Computed values

When inverse spinel magnesium indium sulfide in Imma (bands: hse06, direction: fastest, kelvin: 300, field: 100, length: 50) is calculated with ensemble Monte Carlo (on r2SCAN's valleys corrected by HSE06), the mean velocity of electrons over their first 50 nm at 100 kV/cm is 2.44 10⁷ cm/s and the electron mobility along the field by Monte Carlo is 510 cm²/(V s).
We ran ensemble Monte Carlo (on r2SCAN's valleys corrected by HSE06) on AgZn2AlSe4 in I-42m and found that its mean velocity of electrons over their first 50 nm at 100 kV/cm is 3.17 10⁷ cm/s and its drift velocity of electrons at 100 kV/cm is 1.11 10⁷ cm/s.